DFT results

With r2SCAN+rVV10, we obtain for the (010) surface of pyroxene-type BiGaO3 (remark: about 1.7 eV more on a face of like energy) a surface semilocal electron affinity of 2.56 eV and a surface semilocal ionisation energy of 4.89 eV.

With r2SCAN+rVV10, we obtain for the (100) surface of defect chalcopyrite ZnIn2Se4 (remark: about 0.4 eV less on a face of like energy) a surface semilocal electron affinity of 5.14 eV and a surface semilocal ionisation energy of 6.61 eV.

With r2SCAN+rVV10, we obtain for the (101) surface of tetragonal Si1 Te4 Zn2 (#121) a surface semilocal electron affinity of 3.95 eV and a surface semilocal ionisation energy of 5.49 eV.

Calculations on the (0001) surface of h-GaTe with r2SCAN+rVV10 yield a surface semilocal electron affinity of 4.21 eV and a surface semilocal ionisation energy of 4.42 eV. Experiment gives GaTe (C2/m) a surface ionisation energy of 4.95 eV.

Calculations on the (110) surface of tetragonal ordered CdSn0.5Ge0.5P2 (#82) with r2SCAN+rVV10 yield a surface semilocal electron affinity of 4.33 eV and a surface semilocal ionisation energy of 5.39 eV.